Computed values

Formula  Symmetry  System  Functional  Remark  Result
SrGa₂NpBr₈  P2/m, No. 10  -  r²SCAN+rVV10 shifted to the HSE06 gap  -  n∞ 2.09; electronic dielectric constant 4.39; refractive index n (λ = 589 nm) 1.93; long-wavelength birefringence 0.171; birefringence at a wavelength of 589 nm 0.060; E_onset (direct absorption, α = 1/μm) 1.46 eV
YPdAuZn  R3m, No. 160  -  r2SCAN meta-GGA  -  average QTAIM atomic volume of Y 15.1 Å3; average QTAIM atomic volume of Pd 22.1 Å3; average QTAIM atomic volume of Au 25.5 Å3; average QTAIM atomic volume of Zn 14.6 Å3
Cs3Co(NO2)6  Fm-3  (100) surface, ending in half a plane of Cs over 2 O, from the bulk band edges  HSE06 hybrid DFT  -  E_vac − E_VBM 6.55 eV
Ag₂CuPtO₄  P2/m, No. 10  absolute temperature 300 K  r2SCAN meta-GGA  -  phonon thermal conductivity in the a direction inside one 100 nm grain 3.9 W m⁻¹ K⁻¹; lattice thermal conductivity along the b axis within a single 100 nm grain 6.0 W m⁻¹ K⁻¹; intragranular κ_lat along the c axis (grain size 100 nm) 1.9 W m⁻¹ K⁻¹
TiCo3Ni5  Imm2  -  SevenNet-0 (machine-learned potential)  -  ΔEf -0.15 eV per atom
ordered Hf₀.₂₅Zr₀.₇₅Ga  Cm, No. 8  -  r²SCAN+SOC  -  ΔEf -0.70 eV per atom
Cs₂CO₃  P2₁/c, No. 14  -  r2SCAN meta-GGA  -  m*_DOS (electrons) 0.56 m_e; effective density of states at the conduction band edge at 300 K 1.1e+19 cm^-3; energy of the next conduction band above the lowest one 0.94 eV; hole effective mass 28 m_e; DOS effective mass m*_DOS (holes) 23 m_e; valence-band effective DOS at 300 K 2.7e+21 cm^-3
TiNiCuAl  P6₃mc, No. 186  -  rVV10  -  D(E) averaged from about 0.2 eV below to about 0.2 eV above EF 0.654 states/eV per atom
ZrCoZn₅  P4/mmm, No. 123  biaxially strained by -2.4% in the (001) plane  r2SCAN meta-GGA  -  calculated band gap Eg 0.00 eV
NaRh2SiP  I4mm  -  HSE06 hybrid DFT  -  calculated band gap Eg 0.00 eV
monolayer TiS3 on IrTe2  -  -  r²SCAN+rVV10  -  interlayer distance 3.258 Å; contact work function 5.165 eV
ZrTi₂AuC  P4/mmm, No. 123  -  r2SCAN meta-GGA  -  absorption cross section per particle volume (C_abs/V) for a small sphere immersed in water, 400 to 700 nm 14 μm²/μm³; absorption cross section per particle volume (C_abs/V) for a small sphere immersed in water, 700 to 1350 nm 4.3 μm²/μm³
amorphous SiO₂/largely crystalline HfO₂ with a mixed oxide layer of 75% Ti and 25% Mo  -  -  r2SCAN meta-GGA  a learned potential made the glass  ΔVth -0.128 V; thickness increment Δt 2.980 Å; energy difference ΔE per cation relative to the parent oxide crystal 0.109 eV
Mg₁₂InGa₆  R-3, No. 148  -  r2SCAN meta-GGA  -  average QTAIM atomic volume of Mg 8.6 Å3; average QTAIM atomic volume of In 55.5 Å3; average QTAIM atomic volume of Ga 37.0 Å3
Pm-3m NbO(100) on F-43m Li2AgSb(100)  -  -  r²SCAN+rVV10  -  shortest interfacial contact distance 1.96 Å; interface dipole potential -0.23 eV
TlZnPdF₆  Imma, No. 74  -  r2SCAN meta-GGA  -  mean-field estimate of the ordering temperature 388 K; Curie–Weiss θ -428 K
Ca₂FeReO₆  P2₁/c, No. 14  -  PBEsol+U  -  low-frequency dielectric constant 26.3
LaScNi₄In₂  P-6m2, No. 187  at the lattice parameters of LaYNi₄In₂  r²SCAN+rVV10+SOC  -  D(E) averaged from about 0.2 eV below to about 0.2 eV above EF 0.650 states/eV per atom
MgInBi  F-43m  (110) surface, 9.9 Å film  HSE06 hybrid DFT  doubtful: it includes the strain energy of another functional's geometry  E_surf 0.52 J/m2
MgCoRh₂  P4/mmm, No. 123  -  r2SCAN meta-GGA  -  density of states at the Fermi energy 0.57 per eV per atom
La₄SnAsSe₂  P2/m, No. 10  -  r²SCAN+rVV10  -  Fermi-level DOS including spin-orbit effects 0.31 per eV per atom
TiSnS₂Se₂  Pm, No. 6  under 6 GPa  HSE06+D3(BJ)  -  volume per atom 19.3 Å3/atom
SrGe₂B₂O₈  Pnma, No. 62  -  HSE06 hybrid DFT  -  calculated band gap Eg 5.94 eV
PtSnO₄  P2/c, No. 13  -  r2SCAN meta-GGA  -  ΔEf -1.19 eV per atom
IrSbP  P21/c  Ir vacancy  r²SCAN with HSE06 band edges  further charges may be stable  300 K emission peak width (FWHM) for capture of a VBM hole by the -1 charge state 0.19 eV
Ti₃PdIn₂  P4/mmm, No. 123  -  r2SCAN meta-GGA  -  fractional change in magnetic moment per fractional change in volume 1.15; bulk modulus (K) 110 GPa
NbPd₃(101) [I4/mmm] on RbYS₂(10-14) [R-3m]  -  -  r²SCAN+rVV10 with HSE06 band edges  this method failed a lab check: a barrier's change between two metals on one substrate  electron Schottky barrier 0.371 eV; hole Schottky barrier 2.85 eV
CoCr(PO₄)₂  P2₁/m, No. 11  -  HSE06 hybrid DFT  -  largest magnitude of the magnetisation integrated over one Co-centred atomic sphere 3.05 Bohr magnetons; largest magnitude of the magnetisation integrated over one Cr-centred atomic sphere 2.41 Bohr magnetons; largest magnitude of the magnetisation integrated over one O-centred atomic sphere 0.15 Bohr magnetons
PrP₅  P2₁/m, No. 11  -  r²SCAN with spin–orbit coupling  The undoped crystal's own electrons and holes change the coefficient by 10 μV/K or more up to 10¹⁸ per cm³ at 300 K, up to 10²⁰ at 600 K and up to 10²⁰ at 900 K, and the second set's often at heavier doping and lower temperature too. Those values, of which some even have their sign reversed, hang on the gap, and on giving electrons and holes the same relaxation time. r2SCAN usually makes a gap too narrow. In the DFT code and without spin-orbit coupling, HSE06 gives these bands a gap of 0.53 eV  300 K intrinsic carrier concentration 8.7e+17 cm^-3; 600 K intrinsic carrier concentration 1e+19 cm^-3; 900 K intrinsic carrier concentration 3.1e+19 cm^-3
ScVRh₂Sb₂  Pmn2₁, No. 31  -  r2SCAN meta-GGA  -  principal component of the electric field gradient at the scandium site 0.96 ×10²¹ V/m²; η of the EFG at Sc 0.24; unsigned quadrupole coupling constant (QCC) of Sc 5.11 MHz; highest pure quadrupole resonance frequency of scandium 1.09 MHz; principal component of the electric field gradient at the vanadium site -1.20 ×10²¹ V/m²; η of the EFG at V 0.14
C₉H₁₁FN₂O₃  P-1, No. 2  -  r²SCAN+rVV10  -  elastic modulus c11 27.9 GPa; elastic modulus c12 9.9 GPa; elastic modulus c13 7.9 GPa; elastic modulus c22 16.9 GPa; elastic modulus c23 12.1 GPa; elastic modulus c33 44.6 GPa
PbPtF₆  R-3m, No. 166  holes  r²SCAN with spin–orbit coupling  -  maximum power factor per unit relaxation time (PF/τ) at 300 K 17 ×10¹⁰ W/(m K² s); maximum power factor per unit relaxation time (PF/τ) at 600 K 18 ×10¹⁰ W/(m K² s); maximum power factor per unit relaxation time (PF/τ) at 900 K 15 ×10¹⁰ W/(m K² s)